tetragonal Al$_{3}$Co$_{2}$Fe in I4/mmm was studied in revTPSS, where its computed VBM–CBM gap equals 0.00 eV.